Calculations on hexagonal BN(0001) on ErNiSb(110) with r2SCAN+rVV10 yield a W_sep of 0.403 J m⁻², a shortest distance across the interface of 3.08 Å and an interface dipole (ID) of -0.819 eV.
With mBEEF, we obtain for an Au substitutional on Cd (Au_Cd) in trigonal Cd₂RaSb₂ (No. 164) (substitution level 1/12) a calculated HOMO-LUMO gap of 0.000 eV.